Simulation summary

Crystal & Space group & Method & Result \\
\hline
PdPt$_{2}$In$_{3}$ & Cmmm, #65 & r2SCAN+rVV10 & unit-cell volume 242.0 Å³; number of formula units Z 2; volume per atom 20.17 Å³ \\
Rb$_{2}$TeF$_{4}$Br$_{2}$ & I4/mmm, #139 & r2SCAN & unit-cell volume 498.5 Å³; number of formula units Z 2 \\
hexagonal AlCu4Pr & P-6m2 & r2SCAN & unit-cell volume 95.94 Å³; number of formula units Z 1; volume per atom 15.99 Å³ \\
hexagonal hafnium diboride & - & revPBE & unit-cell volume 30.27 Å³; number of atoms in the cell 3; volume per atom 10.09 Å³ \\
Hf$_{3}$Co$_{2}$NiGa$_{3}$ & P-62m, #189 & r2SCAN & unit-cell volume (9 atoms) 135.5 Å³ \\
TaWC2 & P63/mmc & r2SCAN & unit-cell volume 174.2 Å³; number of formula units Z 4 \\
BeCd$_{2}$S$_{2}$Se & P3m1, #156 & PET-OMAD-S (machine-learned potential) & unit-cell volume 132.4 Å³; number of atoms in the cell 6 \\
TiRh$_{2}$Zn & Fm-3m, #225 & revTPSS & unit-cell volume (16 atoms) 217.2 Å³ \\
Ta3VAu2 & P1 & PET-MAD-S 1.6 (machine-learned potential) & unit-cell volume 101.5 Å³; number of atoms in the cell 6; volume per atom 16.92 Å³ \\
Y3SnC & Pm-3m & r2SCAN+rVV10 & unit-cell volume 115.6 Å³; number of atoms in the cell 5 \\
Sn$_{5}$Se$_{6}$ & R-3m, #166 & r2SCAN+rVV10 & unit-cell volume (hexagonal axes) 879.3 Å³; number of atoms in the cell 33; volume per atom 26.65 Å³ \\
TiSiO4 & Cmmm & PBEsol & unit-cell volume (12 atoms) 109.2 Å³ \\